Calculated properties

RbF4 [P1] by r²SCAN -> bulk modulus B 15 GPa
Mn2RhO6 [P-31m] by r2SCAN+U+rVV10 -> hull distance 161 meV/atom, mass density 5.31 g/cc
tetragonal thorium osmium germanide (ThOs₂Ge₂) [I4/mmm], (105)-oriented surface by GGA-PBEsol -> work function 3.99 eV
orthorhombic Ti₃Zn₂Sn intermetallic [Cmmm] by r²SCAN -> shear modulus of elasticity 72.5 GPa, Young's modulus 178 GPa, Poisson coefficient 0.23, mass density 6.49 g/cc, bulk modulus −V(∂P/∂V) 110 GPa, universal anisotropic index 0.45
BiTeSe3 [P21/m], electrons by r2SCAN with spin–orbit coupling (remark: The undoped crystal's own electrons and holes change the coefficient by 10 μV/K or more up to 10²¹ per cm³ at 300 K, up to 10²¹ at 600 K and up to 10²¹ at 900 K, and the second set's often at heavier doping and lower temperature too. Those values hang on the overlap, and on giving electrons and holes the same relaxation time. r2SCAN can close a real gap. HSE06 gives these bands no gap) -> Seebeck coefficient at 600 K and a carrier concentration of 1e+18 cm⁻³ -2 μV/K, Seebeck coefficient at 600 K and a carrier concentration of 1e+19 cm⁻³ -2 μV/K, Seebeck coefficient at 600 K and a carrier concentration of 1e+20 cm⁻³ -2 μV/K, Seebeck coefficient at 600 K and a carrier concentration of 1e+21 cm⁻³ -5 μV/K
rhombohedral LaPd₂In intermetallic [R-3m] by optB88-vdW -> density of states within about 0.2 eV of the Fermi energy 0.525 states/eV per atom, average band velocity magnitude at E_F 5.736 10⁵ m/s
tetragonal ScIrRu₂ intermetallic [P4/mmm] by LDA -> density of states within about 0.2 eV of the Fermi energy 1.128 states/eV per atom, average band velocity magnitude at E_F 4.117 10⁵ m/s
orthorhombic Sc₂ZnAl₃ intermetallic [Fmmm], (100)-oriented surface by r²SCAN -> surface energy γ 1.46 J/m^2
scandium trialuminide (111) coating on nickel germanide (111) (MnP type) by r2SCAN+rVV10 -> film–substrate separation 1.78 angstrom
hexagonal As1 C2 Hf4 Te1 [P-6m2] by r²SCAN -> bulk modulus B 165 GPa
orthorhombic mercury magnesium selenide (HgMgSe₂) [Pmc2₁] by HSE (remark: without LO-TO splitting) -> highest Γ-point phonon frequency 280 1/cm
monoclinic hafnium palladium germanide (Hf₂PdGe₂) [C2/m] by r²SCAN -> plasma energy ħω_p 2.93 eV, root mean square (RMS) electron velocity on the Fermi surface 3.58 ×10⁵ m/s, electrical resistivity times electron MFP 22.5 ×10⁻¹⁶ Ω m², ħω_p,min 2.51 eV, maximum plasma frequency 3.17 eV, electrical resistivity times electron mean free path (ρ·λ) for transport along the best axis 20.0 ×10⁻¹⁶ Ω m²
ScCu on β-Ga2O3(001) by r²SCAN -> interface energy -3.78 J/m^2
tetragonal lithium gallium iodide (LiGa₄I₅) [I4] by r2SCAN with spin–orbit coupling -> valence-band spin-splitting energy 1 meV, spin-orbit-induced spin splitting in the conduction band 0.00 meV
rhombohedral Cu1 O12 P3 Ti1 Zn1 [R3c] by r²SCAN -> electron effective mass m* 12.00 m0
tetragonal zinc indium telluride (ZnIn₂Te₄) [P-42m] by r2SCAN and r2SCAN+rVV10 (remark: signs depend on the cell's orientation) -> EO coefficient r41 -6.10 pm/V, EO coefficient r63 -4.92 pm/V